Computed values

DFT-LDA predicts that SnScSr [P4/nmm] has a computed band gap of 0.00 eV.
DD-r2SCANH with spin-orbit coupling predicts that La4K5Si4O16F [I-4] has a computed band gap of 8.68 eV.
r2SCAN+rVV10 with HSE06 band edges predicts that lanthanum incorporated on the mercury sublattice in ordered Hg0.75Cd0.25S [I-42m] (Wyckoff 4d, x = 0, y = 0.5, z = 0.25, most favourable chemical potentials for this defect) has an energy of defect formation with the Fermi level at the gap centre of 0.69 eV.
r2SCAN meta-GGA gives the (210) facet of ordered Ga0.25Al0.75As [P-43m] (terminated by a half-occupied layer of Al over a half-occupied layer of As, Al (out of GaAl) and 2 As, from the bulk band edges) a surface electron affinity (EA) of 3.90 eV.
r2SCAN meta-GGA predicts that Zn3Ir2RhY3 [P-62m] has a bulk modulus of 118 GPa.
HSE06 hybrid DFT gives UHI2 [R3m] a computed band gap of 2.03 eV.
r2SCAN+rVV10 predicts that Ia-3d Gd3Ga5O12(110) on Pm-3m BaZrO3(110) has a work of separation of 2.08 J m⁻², a smallest cross-interface atomic separation of 1.83 Å and an interfacial dipole energy of -0.69 eV.
PET-OMat-S (machine-learned potential) predicts that In2AgAu2Ni3 [Amm2] has a lowest Γ-point phonon frequency excluding acoustic modes (imaginary reported as negative) of 61.30 cm-1.
r2SCAN+rVV10 with HSE06 band edges predicts that a barium-on-silver antisite in AgBaSb [P63/mmc] (at the allowed chemical potentials that minimize its formation energy) has a defect formation energy at the valence band maximum (q = +1) of 1.81 eV.
r2SCAN meta-GGA gives Ca2PtAu3Ge4 [P-4m2] a Pt 5d orbital occupancy per atom of 9.1, a centre of gravity of the occupied Pt 5d states with respect to the Fermi energy of -3.49 eV, an Au 5d orbital occupancy per atom of 9.6, a centre of gravity of the occupied Au 5d states with respect to the Fermi energy of -5.44 eV, a Ge 4s orbital occupancy per atom of 1.6 and a centre of gravity of the occupied Ge 4s states with respect to the Fermi energy of -8.76 eV.
r2SCAN+rVV10 gives AuLaSb2 [P4/nmm] a bulk resistivity times mean free path along the axis where the product is largest of 148 ×10⁻¹⁶ Ω m².
r2SCAN+rVV10 shifted to the HSE06 gap gives NpMg2Rb3Se6 [C2/m] a long-wavelength refractive index of 2.46, an electronic dielectric constant of 6.03, a real refractive index (589 nm) of 2.84, a Δn (long-wavelength limit) of 0.225, a Δn at 589 nm of 0.663 and an E_onset (direct absorption, α = 1/μm) of 1.60 eV.
r2SCAN meta-GGA predicts that HfAu4Al2 [R-3m] has a reflectance at 450 nm of 49 %, a reflectance at 550 nm of 52 %, a reflectance at 633 nm of 63 % and a reflectance at 650 nm of 66 %.
r2SCAN+rVV10 gives the (0001) facet of In2Bi2Se5 [P-3m1] (terminated by Se over Bi) an energy per unit area to cleave the crystal of 19.3 meV Å⁻² and a tensile surface stress τ averaged over in-plane directions of 0.1 N/m.
SOGGA11-X predicts that Cd2CaCs2Te4 [C2/m] has a computed band gap of 3.73 eV.
r2SCAN meta-GGA gives Zn5Cu2Pt [I4/mmm] a hyperbolic window width of 0.00 eV and an average interband ε₂ between 800 and 2500 nm of 36.
r2SCAN with HSE06 band edges predicts that interstitial hydrogen in zinc cyanamide [I-42d] has a (1-/1+) charge transition level above the VBM of 2.63 eV and a (1-/1+) charge transition level below the CBM of 2.27 eV.
HSE06 hybrid DFT gives SnPtO4 [Cmmm] a computed band gap of 1.49 eV.
the study of adsorption in HSE06 (starting from r2SCAN+rVV10's structures) gives the (10-2) surface of InSb3Se6 [P21/m] (remark: at this coverage) a HSE06 adsorption energy of H of 0.93 eV.
HSE06 hybrid DFT gives Ba2Ag [P-3m1] (remark: without LO-TO splitting) a maximum zone-center phonon frequency (no LO-TO splitting) of 86 cm-1.
SevenNet-l3i5 (machine-learned potential) predicts that a neutral Pd interstitial in YbPdBi [F-43m] (24-atom cell, from the pure elements) has a formation energy of -0.62 eV.
r2SCAN+rVV10 predicts that Hg2InBr [Cmcm] has a hyperbolic window width of 0.29 eV and an average interband ε₂ between 800 and 2500 nm of 1.5.
optB88-vdW gives TaZrK2N6 [P4/mmm] (ordered P4/mmm structure with 33% unlike-atom pairs) (remark: doubtful: it includes the strain energy of another functional's geometry) an E − E(Fm-3m ordering) of 25.50 meV/atom.
r2SCAN meta-GGA gives RuPS [P21/c] a S rms displacement from equilibrium along a, ⟨u_a²⟩^(1/2), at 298 K of 0.056 Å, an rms displacement of S along the b axis at 298 K of 0.055 Å and an rms vibrational amplitude of sulfur in the c direction at 298 K of 0.055 Å.